Calculated properties

In the lab, BaBi2O6 (P-31m) shows an optical gap of 2.6 eV (diffuse reflectance). According to DFT-HSE06, BaBi2O6 (No. 162) has a computed electronic band gap of 2.82 eV.
At the PET-MAD-S 1.6 (machine-learned potential) level, BaTi2O5 (No. 62) (+1.6% [010] uniaxial strain) shows an E_strain of 1.594 meV per atom and a σ_uniaxial (tensile > 0) of 2.320 GPa.
At the r²SCAN+U level, K4ZnPu3O12 (No. 229) shows an average volume per atom of 14.7 Å³/atom.
At the r²SCAN shifted to the HSE06 gap level, Sm3CuSnS7 (No. 173) (remark: 4f levels left out) shows a computed absorption onset relative to the band gap of 0.19 eV, a threshold energy for direct absorption of 10 per micrometer of 3.22 eV, an α_dir(589 nm) of 0.00 per μm and a maximum theoretical PV efficiency for a 0.5-micrometer-thick absorber (direct absorption only) of 6.2 %.
According to DFT-PBEsol, Nb3RuPtB4 (Pmmn) has a modulus of rigidity of 149 GPa and a Young modulus of 382 GPa.
At the DFT-r2SCAN level, YWN3 (No. 63) shows a frequency of the strongest IR mode of 612 1/cm, an IR intensity of the most intense mode of 3526 km/mol, a total infrared intensity of 9261 km/mol and a frequency of the highest polar LO mode of 981 1/cm.
According to DFT-r2SCAN, MgNiO2 (No. 47) (-3% [001] uniaxial strain) has an average volume per atom of 9.0 Å³/atom.
At the r²SCAN+rVV10 shifted to the HSE06 gap level, SrSiAs2 (C2/c) shows a computed absorption onset relative to the band gap of 0.54 eV, a threshold energy for direct absorption of 10 per micrometer of 2.62 eV, an α_dir(589 nm) of 1.5 per μm and a maximum theoretical PV efficiency for a 0.5-micrometer-thick absorber (direct absorption only) of 17.2 %.